r2SCAN meta-GGA predicts that Ta4Nb5W [P4/mmm] has a density of states at the Fermi level of 1.24 per eV per atom. r2SCAN meta-GGA predicts that orthorhombic ZnGa4 [No. 69] has a density of states at the Fermi level of 0.37 per eV per atom. r2SCAN meta-GGA predicts that tetragonal TiNbPd14 [No. 123] has a density of states at the Fermi level of 0.90 per eV per atom. r2SCAN+rVV10 predicts that orthorhombic In5P3Te3 [No. 25] has a density of states at the Fermi level of 0.005 per eV per atom. r2SCAN meta-GGA predicts that monoclinic Sr2CaGe2N2 [No. 11] has a density of states at the Fermi level of 0.14 per eV per atom. r2SCAN+rVV10 predicts that monoclinic KI2Br6 [No. 15] has a density of states at the Fermi level of 0.27 per eV per atom. r2SCAN meta-GGA gives LuCu6O8Br [Fm-3m] a density of states at the Fermi level of 0.12 per eV per atom. r2SCAN meta-GGA gives Sc6PS5 [C2/m] a density of states at the Fermi level of 0.44 per eV per atom.